Simulation summary

Compound, Symmetry, Method, Remark, Result
amorphous 64.4ZnO–22.6MgO–7.9Ga2O3–5.1Al2O3 (mol%), -, r2SCAN+rVV10, a learned potential made the glass, mass density 4.73 g cm⁻³
cubic Rb2PbLa6SnTe6, "Fm-3m, #225", r2SCAN+rVV10, -, ρ 5.99 g cm⁻³; formation energy with respect to competing phases 76 meV per atom; cohesive energy 4.54 eV/atom; total DOS at the Fermi energy 0.05 per eV per atom
amorphous Ta70Si30 oxide, -, r2SCAN+rVV10, a learned potential made the glass, mass density 6.04 g cm⁻³
GaO(NO3), Pca21, r2SCAN+rVV10, -, ρ 3.55 g cm⁻³; formation energy with respect to competing phases 53 meV per atom; cohesive energy 4.17 eV/atom
monoclinic AgGa2ZrO6, "Pc, #7", r²SCAN, -, ρ 6.35 g cm⁻³; formation energy with respect to competing phases 107 meV per atom; cohesive energy 5.24 eV/atom; total DOS at the Fermi energy 0.12 per eV per atom
orthorhombic ZnPt3O6, "Cmmm, #65", r2SCAN+rVV10, -, ρ 11.16 g cm⁻³; formation energy with respect to competing phases -35 meV per atom; cohesive energy 4.61 eV/atom
tetragonal Ga5BiP4, "I-4, #82", r2SCAN+rVV10, -, ρ 5.17 g cm⁻³; formation energy with respect to competing phases 50 meV per atom; cohesive energy 3.55 eV/atom
SrCaOBrCl, C2/m, r²SCAN, -, ρ 3.52 g cm⁻³; formation energy with respect to competing phases 101 meV per atom; cohesive energy 4.65 eV/atom